| Compound | Symmetry | Method | Reflectance at 450 nm [%] | Reflectance at 550 nm [%] | Reflectance at 633 nm [%] | Reflectance at 650 nm [%] |
|---|---|---|---|---|---|---|
| SrCaBi4 | Pm | r2SCAN+rVV10 | 54 | 52 | 60 | 61 |
| YRuCu | Cmcm | r²SCAN | 57 | 57 | 60 | 61 |
| Ti6P2O | C2/m | r²SCAN | 51 | 57 | 56 | 56 |
| LaMg2AuSn | I4mm | r²SCAN | 55 | 52 | 61 | 62 |
| Ca4Rh7P6 | Im-3m | r²SCAN | 49 | 60 | 50 | 49 |
| Ca2AgSb2 | C2/m | r2SCAN+rVV10 | 42 | 44 | 46 | 46 |
| BiSb3 | R-3m | r2SCAN+rVV10 | 77 | 73 | 68 | 68 |
| Ta4ZnGe | P4/mcc | r²SCAN | 51 | 54 | 53 | 53 |
| Sc2PtSi2 | P4/mbm | r²SCAN | 47 | 45 | 46 | 47 |
| Pd2Cu3Au | Cmmm | r²SCAN | 55 | 61 | 65 | 66 |
| RuSi | Immm | r²SCAN | 42 | 39 | 38 | 37 |
| Fe2NiAuN | P4/mmm | r²SCAN | 46 | 51 | 50 | 51 |
| MgHg2 | I4/mmm | r²SCAN | 79 | 77 | 77 | 77 |
| Cu2Ag3In4 | C2/m | r²SCAN | 69 | 73 | 75 | 75 |
| Ta15Ru | Pm-3m | r²SCAN | 49 | 48 | 52 | 53 |
| SrPd5Te2 | Immm | r²SCAN | 36 | 42 | 43 | 44 |